Calculated properties

[r²SCAN+rVV10 shifted to the HSE06 gap] rhombohedral Bi6SnTe10 [R-3m, No. 166]: refractive index at 589 nm (across c) = 6.70, refractive index at 589 nm (along c) = 6.84
[r²SCAN+rVV10 shifted to the HSE06 gap] FrK2Br3 [P-3m1]: refractive index at 589 nm (across c) = 1.66, refractive index at 589 nm (along c) = 1.67
[r²SCAN shifted to the HSE06 gap] trigonal CsCrOsO6 [P312, No. 149]: refractive index at 589 nm (across c) = 2.26, refractive index at 589 nm (along c) = 2.20
[r²SCAN shifted to the HSE06 gap + SOC] grumiplucite (Bi2HgS4): refractive index at 589 nm (along c) = 3.85, refractive index at 589 nm (perpendicular to the bc plane) = 4.23, refractive index at 589 nm (along b) = 4.48
[r²SCAN+rVV10 shifted to the HSE06 gap] MoO3 [Pc]: refractive index at 589 nm (at 36° from c) = 2.29, refractive index at 589 nm (along b) = 2.61, refractive index at 589 nm (at 36° from a) = 2.63 [lab value: MoO3 (Pnma): refractive index 2.3]
[r²SCAN shifted to the HSE06 gap] monoclinic KSb3O5 [P2_1/c, No. 14]: refractive index at 589 nm (at 28° from a) = 2.00, refractive index at 589 nm (along b) = 2.05, refractive index at 589 nm (at 58° from c) = 2.11
[r²SCAN+rVV10 shifted to the HSE06 gap] monoclinic MgSb2F8 [C2/m, No. 12]: refractive index at 589 nm (at 52° from a) = 1.63, refractive index at 589 nm (at 34° from c) = 1.69, refractive index at 589 nm (along b) = 1.69
[r²SCAN shifted to the HSE06 gap] monoclinic BiScGeO5 [C2/c, No. 15]: refractive index at 589 nm (at 8° from a) = 2.14, refractive index at 589 nm (along b) = 2.18, refractive index at 589 nm (nearly perpendicular to the ab plane) = 2.18
[r²SCAN+rVV10 shifted to the HSE06 gap] trigonal TlAgPuCl6 [P-31c, No. 163]: refractive index at 589 nm (across c) = 1.88, refractive index at 589 nm (along c) = 1.95
[r²SCAN+rVV10 shifted to the HSE06 gap] monoclinic K3CeAc2Se6 [C2/m, No. 12]: refractive index at 589 nm (perpendicular to the ab plane) = 2.00, refractive index at 589 nm (along b) = 2.10, refractive index at 589 nm (along a) = 2.10
[r²SCAN+U shifted to the HSE06 gap] orthorhombic CoFeTa4O12 [Cmmm, No. 65]: refractive index at 589 nm (along a) = 2.29, refractive index at 589 nm (along b) = 2.31, refractive index at 589 nm (along c) = 2.38
[r²SCAN+U+rVV10 shifted to the HSE06 gap] monoclinic RbBa2CrBr8 [P2/m, No. 10]: refractive index at 589 nm (at 8° from a) = 1.90, refractive index at 589 nm (along b) = 1.92, refractive index at 589 nm (nearly perpendicular to the ab plane) = 1.93
[r²SCAN+rVV10 shifted to the HSE06 gap] monoclinic Rb4HI2Cl [P2/m, No. 10]: refractive index at 589 nm (along a) = 1.68, refractive index at 589 nm (along b) = 1.69, refractive index at 589 nm (perpendicular to the ab plane) = 1.70
[r²SCAN+rVV10 shifted to the HSE06 gap] triclinic C22H16N2O12 [P-1, No. 2]: refractive index at 589 nm (at 29° from a) = 1.49, refractive index at 589 nm (at 30° from c) = 1.94, refractive index at 589 nm (at 14° from b) = 1.95
[r²SCAN shifted to the HSE06 gap] monoclinic BaGa2O4 [C2, No. 5]: refractive index at 589 nm (at 26° from c) = 1.71, refractive index at 589 nm (along b) = 1.71, refractive index at 589 nm (at 31° from a) = 1.77
[r²SCAN+rVV10 shifted to the HSE06 gap] monoclinic C10H16BrCuN4Se2 [C2/c, No. 15]: refractive index at 589 nm (at 27° from c) = 1.72, refractive index at 589 nm (at 36° from a) = 1.86, refractive index at 589 nm (along b) = 2.01
[r²SCAN+U+rVV10 shifted to the HSE06 gap] C8H16CoO12 [P-1]: refractive index at 589 nm (at 24° from a) = 1.55, refractive index at 589 nm (at 33° from b) = 1.84, refractive index at 589 nm (at 24° from c) = 1.88
[r²SCAN+rVV10 shifted to the HSE06 gap] orthorhombic Y(HSeO3)(SeO3)·2H2O [P2_12_12_1, No. 19]: refractive index at 589 nm (along a) = 1.78, refractive index at 589 nm (along b) = 1.76, refractive index at 589 nm (along c) = 1.74
[r²SCAN shifted to the HSE06 gap] orthorhombic YRhO3 [Pnma, No. 62]: refractive index at 589 nm (along a) = 2.87, refractive index at 589 nm (along b) = 2.68, refractive index at 589 nm (along c) = 2.77
[r²SCAN+rVV10 shifted to the HSE06 gap] trigonal Sc3OCl7 [P3m1, No. 156]: refractive index at 589 nm (across c) = 1.93, refractive index at 589 nm (along c) = 1.85
[r²SCAN shifted to the HSE06 gap + SOC] orthorhombic C2H2O4Pb [P2_12_12_1, No. 19]: refractive index at 589 nm (along a) = 1.92, refractive index at 589 nm (along b) = 1.86, refractive index at 589 nm (along c) = 1.89
[r²SCAN shifted to the HSE06 gap] orthorhombic SrAg2GeS4 [I222, No. 23]: refractive index at 589 nm (along a) = 2.68, refractive index at 589 nm (along b) = 2.64, refractive index at 589 nm (along c) = 2.45
[r²SCAN+rVV10 shifted to the HSE06 gap] Rb2CdUSe4 [P2/m]: refractive index at 589 nm (nearly perpendicular to the ab plane) = 2.22, refractive index at 589 nm (at 10° from a) = 2.36, refractive index at 589 nm (along b) = 2.47
[r²SCAN shifted to the HSE06 gap] Li3TaO4 [I4/mmm]: refractive index at 589 nm (across c) = 1.97, refractive index at 589 nm (along c) = 2.16
[r²SCAN shifted to the HSE06 gap + SOC] tetragonal Cs4PoS [P4/mmm, No. 123]: refractive index at 589 nm (across c) = 2.15, refractive index at 589 nm (along c) = 2.24
[r²SCAN+rVV10 shifted to the HSE06 gap] orthorhombic Cs2RhO3 [Cmcm, No. 63]: refractive index at 589 nm (along a) = 3.35, refractive index at 589 nm (along b) = 1.95, refractive index at 589 nm (along c) = 1.71
[r²SCAN+rVV10 shifted to the HSE06 gap] monoclinic Tl3PaBr7 [Cm, No. 8]: refractive index at 589 nm (at 55° from a) = 1.99, refractive index at 589 nm (at 18° from c) = 1.99, refractive index at 589 nm (along b) = 2.02
[r²SCAN+rVV10 shifted to the HSE06 gap] monoclinic Ga2GeCl8 [C2/m, No. 12]: refractive index at 589 nm (along b) = 1.84, refractive index at 589 nm (at 22° from c) = 1.92, refractive index at 589 nm (at 16° from a) = 1.94
[r²SCAN+rVV10 shifted to the HSE06 gap] C15H8ClFO2 [P-1]: refractive index at 589 nm (at 45° from b) = 1.73, refractive index at 589 nm (at 21° from a) = 1.88, refractive index at 589 nm (at 39° from c) = 2.13
[r²SCAN+rVV10 shifted to the HSE06 gap] monoclinic TlUO3Cl [P2_1/m, No. 11]: refractive index at 589 nm (at 34° from c) = 2.04, refractive index at 589 nm (at 20° from a) = 2.11, refractive index at 589 nm (along b) = 2.15
[r²SCAN+U shifted to the HSE06 gap] MgCoCm2O6 [P21/c]: refractive index at 589 nm (at 57° from c) = 2.54, refractive index at 589 nm (along b) = 2.54, refractive index at 589 nm (at 22° from a) = 2.61
[r²SCAN shifted to the HSE06 gap + SOC] orthorhombic Bi4Ti3O12 [Aea2, No. 41]: refractive index at 589 nm (along a) = 2.58, refractive index at 589 nm (along b) = 2.50, refractive index at 589 nm (along c) = 2.50 [lab value: Bi4Ti3O12 (phase not stated): refractive index 2.6725 (at 589 nm), refractive index 2.59 (single crystal)]